Calculated properties

Task: estimate the PBE+U result for NaMnMo2O8 (C2/c).
Answer: cell volume 582.2 Å³, number of atoms in the cell 48 and volume per atom 12.13 Å³

Q: What does r2SCAN give for TaTiO4 (Cmmm)?
A: The volume of the conventional unit cell is 135.1 Å³ and the number of formula units Z is 2.